[PBEsol] AsLa4P3Pd2Pt2 [Imm2]: cell volume = 499.7 Å³, number of formula units Z = 2
[LDA] MnP-type PtSi: volume of the conventional unit cell = 118.1 Å³, number of atoms in the cell = 8
[MACE-MPA-0 (machine-learned potential)] Li2HfMoO6 [C2]: unit cell volume (20 atoms) = 255.2 Å³, volume per atom = 12.76 Å³
[r2SCAN+rVV10] Ni3S3Tl [R-3]: cell volume (hexagonal axes, 42 atoms) = 769.9 Å³, volume per atom = 18.33 Å³
[PBEsol0] BaLaCuSe3 [Cmcm]: cell volume V (24 atoms) = 649.8 Å³
[r²SCAN] CCeFe2Ge [Cmcm]: volume of the unit cell = 297.4 Å³, number of formula units Z = 4
[r²SCAN] H9KMnNa [Pnma]: unit-cell volume = 445.0 Å³, number of atoms in the cell = 48, volume per atom = 9.270 Å³
[HSE06] Al6As6GaIn3Sb4 [C2]: unit cell volume = 1079 Å³, number of formula units Z = 2
[PBEsol] MnPt2Co3 [C2/m]: cell volume V (12 atoms) = 148.7 Å³, volume per atom = 12.39 Å³
[PET-OMAD-S (machine-learned potential)] CaGeIn [P3m1]: unit cell volume = 75.62 Å³, number of formula units Z = 1
[SCAN] GaLi2Pd [F-43m]: volume of the conventional unit cell (16 atoms) = 217.2 Å³
[PBEsol] CrB-type GaLa: unit cell volume = 212.1 Å³, number of atoms in the cell = 8
[PET-OMat-S (machine-learned potential)] AuBi2PdSn6 [P2]: volume of the unit cell = 268.0 Å³, number of formula units Z = 1
[r²SCAN] Ca2Sr5 [C2/c]: unit cell volume = 1480 Å³, number of formula units Z = 4, volume per atom = 52.85 Å³
[PBEsol] Cu [Fm-3m]: unit cell volume = 44.94 Å³, number of atoms in the cell = 4
[PET-OMat-S (machine-learned potential)] IrAl2 [Fm-3m]: unit-cell volume (Z = 4) = 205.1 Å³